DFT results

rock-salt TiC [Fm-3m] by PBE => volume of the conventional unit cell (Z = 4) 81.34 Å³
CoSc2Si2 [P4/mbm] by MACE-MPA-0 (machine-learned potential) => unit cell volume 158.4 Å³, number of formula units Z 2, volume per atom 15.84 Å³
LiAg2 [P2/m] by PET-OMat-S (machine-learned potential) => conventional cell volume (6 atoms) 100.5 Å³, volume per atom 16.74 Å³
AgCaP [P63/mmc] by PBEsol => unit cell volume 121.0 Å³, number of atoms in the cell 6
SiN2 [Pa-3] by r²SCAN => cell volume V 87.57 Å³, number of atoms in the cell 12
Ru2FeSi [Fm-3m] by MACE-MPA-0 (machine-learned potential) => unit cell volume (16 atoms) 207.3 Å³
ordered ScSe0.5S0.5 [R-3m] by r²SCAN => unit cell volume (hexagonal axes, 12 atoms) 228.2 Å³
Zn3MgSr2Si4 [P-4m2] by r²SCAN => unit cell volume 198.8 Å³, number of formula units Z 1
AgIrSc2 [Fm-3m] by vdW-DF-cx => cell volume V 281.9 Å³, number of atoms in the cell 16
Al2Ir2CoFeZr2 [P-4m2] by r²SCAN => unit-cell volume 119.5 Å³, number of formula units Z 1
CdAgNaS2 [P3m1] by PBEsol => volume of the unit cell 106.0 Å³, number of atoms in the cell 5
CuTa [P-6m2] by r²SCAN => volume of the conventional unit cell 30.47 Å³, number of atoms in the cell 2